Compound	Space group	System	Method	Remark	Computed band gap [eV]
AgCuHgSnTe4	I-4, #82	-	HSE06 hybrid DFT	-	0.3
Co5Cu2Ru	Immm, #71	sheared by +1.5% between the [001] and [100] axes	PBEsol+DMFT	-	0.0
Ag4Se16Sn7	R-3m, #166	-	HSE06 hybrid DFT	-	0.4
CuIrMgZn	F-43m, #216	-	r2SCAN meta-GGA	-	0.0
La2MgY	P4mm, #99	(001) in-plane biaxial strain of -1.6%	DFT (PBEsol)	-	0.0
CeGe24O72Si11	P2, #3	-	r2SCAN meta-GGA	-	2.5
double perovskite Ba2CdO6Re	-	-	HSE06 hybrid DFT	-	1.4
AgRbSe3U	Cmcm, #63	-	HSE06 hybrid DFT	-	1.9
Bi2FeHf2Ni	I-42d, #122	-	HSE06 hybrid DFT	-	0.9
Tl9SmTe6	I4/m	-	HSE06 hybrid DFT	4f levels left out	0.7
Mg2Nb2O7	C2/m, #12	-	HSE06 hybrid DFT	-	5.0
C9H6FNO3Te	P-1, #2	-	TASK	-	2.5
Be2MgO8P2	R3, #146	-	r2SCAN meta-GGA	-	6.3
CsInGe2I6	R3	-	r²SCAN+rVV10	-	1.1
BiFS	Pnma, #62	-	HSE06 hybrid DFT	-	2.7
FrMnTe2	C2/c, #15	-	HSE06 hybrid DFT	-	0.0
As4SiZn3	Pmn21, #31	-	r2SCAN meta-GGA	-	0.0
C17H13N3O	P-1, #2	-	HSE06 hybrid DFT	-	3.1
B4LuNb	P6/mmm, #191	-	r2SCAN meta-GGA	-	0.0
Cs2Mo3O10	C2/c, #15	-	HSE06 hybrid DFT	-	4.9
Ge6Mg7Nd4	C2/m, #12	-	r2SCAN meta-GGA	4f levels left out	0.0
CuNi5Si4	P4/mmm, #123	-	DFT (PBEsol)	-	0.0
N8Na4U3Zr	R-3m, #166	-	HSE06 hybrid DFT	-	2.5
Ca2HfO6Zr	R3, #146	-	G0W0 with spin-orbit coupling	-	6.8